DFT results

Ra2HgF6 (radium mercury fluoride) (space group Immm)
functional: r2SCAN
computed band gap: 3.55 eV

Cs3Na2Cl3IBr (space group I-4m2), in the unit cell of Cs3Ag2Cl3IBr
functional: HSE06
computed smallest direct gap: 4.584 eV

CaCuTeF (space group P4/nmm), (001) biaxial strain, ε = -1.5%
functional: SevenNet-0 (machine-learned potential)
energy relative to the unstrained cell: 2.356 meV/atom
mean in-plane stress, positive in tension: -1.344 GPa

half-Heusler LiInGe(110) slab (space group F-43m)
functional: r2SCAN
surface energy: 0.70 J/m2

MoRuP (space group Pnma), Ru 3d core level, reference: ruthenium, in space group 194
functional: r2SCAN
binding energy from the Fermi level: 279.80 eV
binding energy shift: -0.20 eV
initial state part of the shift: -0.45 eV
screening part of the shift: 0.24 eV

Ge3SiO8 (space group Pmmm)
functional: PET-OMAD-S (machine-learned potential)
bulk modulus: 238 GPa

intermetallic Ca4MgAg (space group P4/mmm)
functional: r2SCAN
states at the Fermi level per eV per atom of its element (Ca 3d): 0.84
states at the Fermi level per eV per atom of its element (Ag 4d): 0.028

Cs3AsO4 (space group Pnma)
functional: HSE06
computed least direct gap: 5.15 eV
computed band gap with spin-orbit coupling: 5.15 eV

IrPSe (space group P21/c)
functional: r2SCAN
computed least direct gap: 1.70 eV
computed band gap with spin-orbit coupling: 1.27 eV

orthorhombic Ir2Si(100)/cubic SiGe(110) interface
functional: r2SCAN+rVV10
remark: this method failed a lab check: work of separation
work of separation: 4.34 J/m²

intermetallic Ir2MgAl (space group P4/mmm)
functional: r2SCAN
elastic constant C33: 352.5 GPa
elastic constant C44: 129.2 GPa
Poisson's ratio (Hill average): 0.255
longitudinal speed of sound in a polycrystal: 5.327 km/s
transverse speed of sound in a polycrystal: 3.057 km/s
elastic Debye temperature: 419.7 K

intermetallic Ca2Pd5Au12 (space group R-3m)
functional: r2SCAN
absorption of a small sphere in water (400 to 700 nm): 19 μm²/μm³
absorption of a small sphere in water (700 to 1350 nm): 5.9 μm²/μm³